Simulation summary

DFT (r2SCAN) run on Cs₂NaAs₃O₉ (space group #14) finished: bulk modulus = 26 GPa